O8Pd3Sn (space group P2_1/c, monoclinic) by DFT (r2SCAN) -> volume 11 Å³ per atom
Ba4ZnAl (space group P4/mmm) by PET-OMat-S (machine-learned potential) -> elastic constant C44 8.12 GPa, Poisson's ratio (Hill average) 0.235, longitudinal speed of sound in a polycrystal 2.577 km/s, transverse speed of sound in a polycrystal 1.517 km/s, elastic Debye temperature 141.5 K
HgLi2 (space group P6_222, hexagonal), (11-21) facet by DFT (r2SCAN) -> work function 3.5 eV
SrCuAg (space group P-6m2) by DFT (r2SCAN) -> interband ε2 (3 eV) 6.2, interband ε2 (5 eV) 2.0
C3FN (space group P2_1/m, monoclinic) by PET-OMAD-S+D3(BJ) (machine-learned potential) -> lowest optical phonon at the zone centre (negative if imaginary) 44.14 cm⁻¹
In2Pt2Sc (space group Pmmn, orthorhombic) by DFT (r2SCAN) -> unscreened plasma energy of free electrons 4.95 eV, least unscreened plasma energy over polarisations 3.34 eV, lowest plasmon 12.42 eV, plasmonic quality −ε1/ε2 at 633 nm 0.04, sunlight absorbed by an opaque piece 39 %, daylight through a 10 nm film 27 %
Fe2NiPt3 (space group Cmmm) by DFT (r2SCAN) -> mean Bader charge (Fe) 0.87 e, mean Bader charge (Ni) 0.29 e, mean Bader charge (Pt) -0.68 e
tellurium dioxide (space group P-1, triclinic), holes by r2SCAN+SOC -> Seebeck coefficient at 600 K (doping 1e+18 per cm³) 766 μV/K, Seebeck coefficient at 600 K (doping 1e+19 per cm³) 568 μV/K, Seebeck coefficient at 600 K (doping 1e+20 per cm³) 370 μV/K, Seebeck coefficient at 600 K (doping 1e+21 per cm³) 169 μV/K
Mg4ZnCdS6 (space group C2/m), at 15 GPa by DFT (r2SCAN) -> calculated band gap 2.3 eV
Ca2IrNiZn (space group Imm2, orthorhombic), Mössbauer signal from 193Ir nuclei by DFT (r2SCAN) -> isomer shift against Ir metal (Ir) 1.61 mm/s
zinc blende boron nitride by r2SCAN+D3 -> lattice constant a 3.601 Å [lab value: a = 3.616 Å (cubic, 300 K)]
BiNiTe (space group P3m1, trigonal) by r2SCAN+rVV10 -> wavelength (dip in reflectance) 650 nm, reflectance (dip in reflectance) 59 %
Ba9Ge4O (space group I4/m, tetragonal) by DFT (r2SCAN) -> highest polar longitudinal frequency 238 cm-1
CoNi4Ru3 (space group P4/mmm, tetragonal) by WC -> net moment 0.4 μB per atom
Mo3Nb2Ta2 (space group R-3m, rhombohedral) by DFT (r2SCAN) -> nearest neighbours (Mo–Mo) 2.77 Å, nearest neighbours (Nb–Mo) 2.78 Å, nearest neighbours (Ta–Mo) 2.78 Å
LaNO5Ta2 (space group P2_1, monoclinic) by r2SCAN shifted to the HSE06 gap -> refractive index at 589 nm (along b) 2.27, refractive index at 589 nm (at 3° from a) 2.31, refractive index at 589 nm (nearly perpendicular to the ab plane) 2.49
Mg2RuSc (space group P4mm, tetragonal) by DFT (r2SCAN) -> plasma frequency 4.33 eV, rms Fermi velocity 5.58 ×10⁵ m/s, resistivity times mean free path 15.5 ×10⁻¹⁶ Ω m², lowest plasma frequency 4.22 eV, highest plasma frequency 4.55 eV, resistivity times mean free path along best axis 14.6 ×10⁻¹⁶ Ω m²
ferroelectric lithium niobate by DFT (r2SCAN) -> specific heat at 300 K 0.653 J/(g K)
As6OS2Sn9 (space group P31m, trigonal), (2-1-12) facet by DFT (r2SCAN) -> surface energy 0.2 J/m²
C3Si3Sn2 (space group Pm, monoclinic) by DFT (r2SCAN) -> lowest optical phonon at the zone centre (negative if imaginary) 73.49 cm⁻¹
AgPt2Zn (space group Pmm2, orthorhombic) by WC -> calculated band gap 0.0 eV
aluminogermanate sodalite Al3Ge3ILi4O12, neutral vacancy on the Li sublattice, Li-rich chemical potentials by DFT (r2SCAN) -> defect formation energy 5.1 eV
AgMnO8P2 (space group C2/m, monoclinic), (10-1) facet, terminated by O over O and 2 O by DFT (r2SCAN) -> filled surface states above valence top 0.14 eV, empty surface states below conduction bottom 0.11 eV, tensile surface stress averaged over directions 1.6 N/m
CsPdTe (space group C2/m, monoclinic), absolute temperature 300 K by r2SCAN+rVV10 -> cubic forces at classical thermal displacements percent of harmonic 26, four phonon percent of heat carrying phonons scattering 19, tunnelling percent of conductivity 8
AuSnSe4 (space group C2/m) by r2SCAN+rVV10 -> interband ε2 (0.5 eV) 28, interband ε2 (0.75 eV) 18, interband ε2 (1 eV) 15, interband ε2 (1.25 eV) 17, interband ε2 (1.5 eV) 18, interband ε2 (2 eV) 16
Ag3Cl8W (space group C222, orthorhombic) by r2SCAN+U+rVV10 -> field gradient Vzz (W) 7.10 ×10²¹ V/m², field gradient's asymmetry (W) 0.35
Al3Co2Mn (space group P4/mmm, tetragonal) by DFT (r2SCAN) -> shear modulus 107 GPa, Young's modulus 252 GPa, Poisson ratio 0.18, density 5.84 g/cm³, hydrostatic bulk modulus 130 GPa, universal anisotropy index 0.76
ZnSiO3 (space group Ibam) by DFT (r2SCAN) -> static permittivity 6
LuOs2Si2 (space group I4/mmm, tetragonal) by DFT (r2SCAN) (remark: metallic, and in good metals electrons carry most of the heat) -> bulk over shear modulus 2.16, longitudinal sound speed 4.93 km/s, transverse sound speed 2.64 km/s, mean sound speed 2.95 km/s, Debye temperature 346 K, minimum lattice thermal conductivity 0.88 W/(m K)
Cu3KNi5 (space group P3, trigonal) by DFT (r2SCAN) -> density 5.78 g/cm³, energy above competing phases 61 meV/atom, cohesive energy 3.92 eV/atom, states at Fermi level 0.85 per eV per atom
Cu2FeGaS4 (space group I-42m, tetragonal) by DFT (r2SCAN) -> largest atomic moment 3.50 μB, magnetisation 0.00 T, lead of parallel spins over the best other order -57 meV per magnetic atom
BaRhSb (space group P2_1/c, monoclinic) by r2SCAN+rVV10 -> field gradient Vzz (Sb) 15.5 ×10²¹ V/m², field gradient's asymmetry (Sb) 0.94, quadrupole coupling size (Sb) 203 MHz, highest NQR line (Sb) 54.2 MHz